DFT results

Compound & Space group & Functional & Vibrational entropy at 50 K [J/(mol K)] & Vibrational entropy at 100 K [J/(mol K)] & Vibrational entropy at 200 K [J/(mol K)] & Vibrational entropy at 298 K [J/(mol K)] & Vibrational entropy at 600 K [J/(mol K)] & Vibrational entropy at 1000 K [J/(mol K)] \\
\hline
LiGa(SeO$_{3}$)$_{2}$ & No. 122 & DFT-r2SCAN & 14 & 51 & 127 & 193 & 339 & 459 \\